Simulation summary

| crystal | space group | system | theory | result |
|---|---|---|---|---|
| orthorhombic ordered Hg0.5Zn0.5Se | Pna21, orthorhombic | lithium dopant on a zinc site | r²SCAN+rVV10 with HSE06 band edges | transition level above valence band (0/-1) 0.05 eV; transition level below conduction band (0/-1) 1.02 eV |
| monoclinic MgTa2Ir3Sb3 | Cc, monoclinic | carbon dopant on an antimony site, Wyck. 4a, frac. coords. 0.25 0.25 0.26, most defect-favoring growth limit | r²SCAN with HSE06 band edges | formation energy with Fermi level in mid gap 5.36 eV |
| orthorhombic Co(H2PO2)Cl·H2O | Pbca, orthorhombic | - | r²SCAN+U+rVV10 | energy of formation -1.16 eV per atom |
| tetragonal BaNi2S3 | P41212, tetragonal | - | DFT-r2SCAN | mean electron mass 1.30 electron masses |
| orthorhombic Na2Ga2GeS6 | Fdd2, orthorhombic | - | TASK | theoretical excess of the least direct gap over the band gap in TASK 0.14 eV |
| tetragonal RbIn4(102) | I4/mmm, tetragonal | - | DFT-r2SCAN | surface energy 0.48 J/m² |
| Fm-3m Au(100) on Ima2 Sr2In2O5(100) | - | - | r²SCAN+rVV10 | shortest distance across 2.19 Å |
| ZrRu2 | Fd-3m | - | DFT-r2SCAN | nearest neighbours (Ru–Ru) 2.59 Å; nearest neighbours (Zr–Ru) 3.04 Å |
| rhombohedral CsAg2AlF6 | R-3, rhombohedral | - | DFT-r2SCAN | electrons per atom (filled shells, Cs 5p) 5.9; band centre from the valence band top (filled shells, Cs 5p) -6.35 eV; electrons per atom (filled shells, Ag 4d) 10; band centre from the valence band top (filled shells, Ag 4d) -0.57 eV; electrons per atom (filled shells, Al 3p) 0.5; band centre from the valence band top (filled shells, Al 3p) -4.61 eV |
| orthorhombic NbWO4 | Cmmm, orthorhombic | - | PBEsol+DMFT | largest lasting moment of a d shell in the paramagnet 0.142 μB; largest instantaneous moment of a d shell 1.464 μB; mass enhancement of the quasiparticles 1.068 |
| orthorhombic MgZn4S4Se | Imm2, orthorhombic | lithium dopant on a magnesium site, substituted fraction x = 1/5 | DFT-r2SCAN | lattice constant a 3.873 Å; lattice constant b 3.862 Å; lattice constant c 27.62 Å; mean distance from the doped site to its 4 nearest neighbours 2.398 Å; change in volume per atom -0.615 % |
| bazirite (BaZrSi3O9) | - | electrons | HSE06 + spin-orbit coupling | Seebeck coefficient at 300 K (doping 1e+18 per cm³) -617 μV/K; Seebeck coefficient at 300 K (doping 1e+19 per cm³) -423 μV/K; Seebeck coefficient at 300 K (doping 1e+20 per cm³) -250 μV/K; Seebeck coefficient at 300 K (doping 1e+21 per cm³) -90 μV/K |